The (101) surface of Bi2Cu2O2TeSe (P4mm) (ending in Te over O, from the bulk band edges) was studied in DFT (r2SCAN), where its E_vac − E_CBM equals 4.7 eV.

Mg4ZrZn5 (P4/mmm) was studied in DFT (r2SCAN), where its enthalpy of formation equals -0.1 eV/atom.

Nb2NiSe4S2 (C2/m) was studied in r2SCAN+rVV10 (remark: metallic, and in good metals electrons carry most of the heat), where its ratio of bulk modulus to shear modulus equals 2.08, its longitudinal wave speed c_L equals 3.54 km/s, its transverse elastic wave velocity v_t equals 1.92 km/s, its average acoustic velocity equals 2.14 km/s, its Debye temperature T_D equals 231 K and its lower limit of lattice thermal conductivity equals 0.54 W m-1 K-1.

A H interstitial defect (H_i) in Zn4V2O9 (P2_1) was studied in r2SCAN with HSE06 band edges, where its PL FWHM (300 K, hole capture, initial charge 0) equals 0.60 eV.

Within r2SCAN+rVV10, Cs2LiYbAt6 (Fm-3m) is found to have a cell volume per atom of 45 Å³ per atom.

Conduction electrons in stannite Cu2BeSnS4 was studied in r2SCAN + spin-orbit coupling (remark: The undoped crystal's own electrons and holes change the coefficient by 10 μV/K or more up to 10¹⁸ per cm³ at 600 K and up to 10¹⁹ at 900 K, and the second set's often at heavier doping and lower temperature too. Those values hang on the gap, and on giving electrons and holes the same relaxation time. r2SCAN usually makes a gap too narrow. HSE06 gives these bands a gap of 1.16 eV), where its maximum power factor per unit relaxation time (PF/τ) at 300 K equals 7.6 ×10¹⁰ W/(m K² s), its maximum power factor per unit relaxation time (PF/τ) at 600 K equals 21 ×10¹⁰ W/(m K² s) and its maximum power factor per unit relaxation time (PF/τ) at 900 K equals 36 ×10¹⁰ W/(m K² s).

an AgCl(100)/CaO(100) junction was studied in r2SCAN+rVV10, where its ideal work of separation equals 0.601 J/m², its shortest nearest-neighbour distance across the interface equals 2.25 Å and its dipole potential step across the interface equals 0.941 eV.

Lu2Ni21B6 (Fm-3m) was studied in DFT (r2SCAN) (remark: metallic, and in good metals electrons carry most of the heat), where its ratio of bulk modulus to shear modulus equals 2.54, its longitudinal wave speed c_L equals 6.04 km/s, its transverse elastic wave velocity v_t equals 3.07 km/s, its average acoustic velocity equals 3.44 km/s, its Debye temperature T_D equals 474 K and its lower limit of lattice thermal conductivity equals 1.5 W m-1 K-1.

Within DFT (r2SCAN), YNi2Ga2 (I4/mmm) is found to have a reflectivity at 450 nm of 46 %, a reflectivity at 550 nm of 57 %, a reflectivity at 633 nm of 65 % and a reflectivity at 650 nm of 66 %.

La5Bi2O12 (C2/m) was studied in DFT (r2SCAN), where its daylight transmission at 10 nm thickness equals 91 %, its width of the hyperbolic region equals 0.62 eV and its mean interband ε″ (800–2500 nm) equals 0.05.

YRu4Si2 (P42/mnm) was studied in DFT (r2SCAN) (remark: metallic, and in good metals electrons carry most of the heat), where its ratio of bulk modulus to shear modulus equals 3.12, its longitudinal wave speed c_L equals 6.03 km/s, its transverse elastic wave velocity v_t equals 2.85 km/s, its average acoustic velocity equals 3.21 km/s, its Debye temperature T_D equals 385 K and its lower limit of lattice thermal conductivity equals 1.1 W m-1 K-1.

Au2ZnGa (C2/c) was studied in DFT (r2SCAN), where its ε″ (interband, 3 eV) equals 8.3 and its ε″ (interband, 5 eV) equals 4.1.

Within DFT (r2SCAN), a (110)-oriented surface of Ca4AuSn3 (P4/mmm) (Ca4AuSn3 termination above Ca4AuSn3) is found to have a work function Φ of 3.1 eV.

Within DFT (r2SCAN), CaMgPdGe2 (I-4m2) is found to have a position of the reflectivity dip of 740 nm and a reflectance at the local minimum of the reflection spectrum of 39 %.

Within DFT (r2SCAN), Sc5Mg4Ag (P4/mmm) is found to have a color coordinate L* of 79, an a* coordinate in CIELAB color space of -1, a colour coordinate b* of 1 and a C* (CIELAB color) of 1.

Within r2SCAN+rVV10 with HSE06 band edges, Al substituting for Zn (Al_Zn) in CdZn2Te3 (Cc) (site 4a at 0.0 0.42 0.0) is found to have a (+/0) thermodynamic transition level above the valence band edge of 2.00 eV and a (+/0) thermodynamic transition level below the conduction band edge of 0.02 eV.

Within DFT (r2SCAN), the (100) surface of Fe2Pd3Au (P4/mmm) (ending in half a plane of Pd over Fe2Au) is found to have a directionally averaged tensile surface stress of 1.2 N/m.

Ag7Pb3 (C2/m) was studied in SevenNet-0 (machine-learned potential), where its polycrystalline shear modulus in the Voigt-Reuss-Hill approximation equals 7.06 GPa, its isotropic Young's modulus in the Voigt–Reuss–Hill (VRH) scheme equals 20.30 GPa, its ν_VRH equals 0.437, its speed of sound (longitudinal, polycrystalline) equals 2.442 km/s, its aggregate shear-wave velocity V_S equals 0.819 km/s and its θ_D from the mean sound velocity equals 99.42 K.

Within DFT (PBEsol), Ru2NiPt8Au (Pmm2) (2 + 2 superlattice) is found to have a crystallographic density D_x of 19.08 g/cm³, an average nearest-neighbor distance ⟨d_NN⟩ of 2.681 Å, an a of 2.723 Å, a lattice constant b of 4.525 Å, a unit cell dimension c of 28.52 Å and a Ni–neighbour distance averaged over the 12 closest atoms of 2.705 Å.

Within r2SCAN+rVV10 shifted to the HSE06 gap, RbRaNbS4 (P21/m) is found to have a RI (long-wavelength limit) of 2.17, an ion-clamped dielectric constant of 4.73, a refractive index at 589 nm of 2.30, a long-wavelength Δn of 0.077, a Δn at 589 nm of 0.095 and an Abbe number V_d of 12.

The (001) surface of CaHI (P4/nmm) (ending in I over Ca) was studied in r2SCAN+rVV10, where its surface relaxation Δz of the outer I atoms (relative to the slab center, outward positive) equals 0.01 Å.

Within DFT (r2SCAN), AgAu9Sn2 (P-1) is found to have an EFG tensor eigenvalue V_zz for Ag of -9.67 ×10²¹ V/m², an Ag-site field-gradient asymmetry parameter of 0.39, an EFG tensor eigenvalue V_zz for Sn of 13.9 ×10²¹ V/m² and a Sn-site field-gradient asymmetry parameter of 0.92.

TaAs (Cmcm) was studied in SevenNet-0 (machine-learned potential), where its enthalpy of formation equals -0.5 eV/atom.

AgGa2 (I4/mcm) was studied in DFT (r2SCAN), where its N(E_F) equals 0.36 per eV per atom.